Computed values

Compound; Symmetry; Functional; Result
HfSn2O4; P21/c; HSE06 hybrid DFT; computed Eg 2.67 eV
MgNi2Ge; Fm-3m; r2SCAN meta-GGA; average volume per atom 12.5 Å³ per atom